{"formula": "tetragonal AlZn2AgSe4", "sg": "I-42m, #121", "xc": "r2SCAN+rVV10", "static relative permittivity εs entering the polaron model": 9.0}